First-principles data

formula	space group	theory	result
TlSe-type InGaTe2	-	r2SCAN+rVV10	interband threshold energy Eib 0.89 eV; solar-weighted absorptance of an optically thick sample 57 %; luminous transmittance T_lum for a 10 nm thin film 24 %; width of the photon-energy range with hyperbolic dispersion 0.00 eV; mean imaginary part of the interband dielectric function from 800 to 2500 nm 1.7
thallous perchlorate (TlClO4)	Pnma	r²SCAN	frequency of the highest phonon mode 1174 cm-1; highest zone-center longitudinal optical phonon frequency 1174 cm-1; ⟨ωph⟩ 420 cm-1; ΘD from the first moment of the phonon DOS 806 K; max. phononic bandgap width 319 cm-1; phonon zero-point energy EZP 78.1 meV per atom